compound  symmetry  method  remark  total spin moment [μB/formula unit]
tetragonal Ni5PdCu2  I4/mmm  WC  another spin order may be lower  2.86
vaterite-type YBO3  C2/c  HSE06  -  0.00
tetragonal BaNi2P2  I4/mmm  r2SCAN+rVV10  -  0.00
KOsBeH7  P63mc  r2SCAN  -  0.00
monoclinic CdNi2F7  P21/c  r2SCAN+U  -  3.0
orthorhombic Sc2Rh5B2  Pbam  r2SCAN  -  0.00
tetragonal ScAl3N4  I-42m  r2SCAN  -  0.00
tetragonal BaPt2S3  P41212  r2SCAN  -  0.00
tetragonal MnTi2O4  P41  r2SCAN+U+rVV10  -  3.00
orthorhombic In2Ga3P3S3  Pmm2  r2SCAN  -  0.00
Ti3Ni8Zn5  Pm-3m  r2SCAN  -  0.00
trigonal Ru2Cu3  P-3m1  r2SCAN  -  0.00
hexagonal PdRuSi  P-62m  PBE  -  0.35
Mg3TeSe2  Imm2  r2SCAN+rVV10  -  0.00
TiAu3In2  P4/mmm  PBEsol+SOC  another spin order may be lower  0.82
SiC9  Pnnm  r2SCAN+rVV10  -  0.00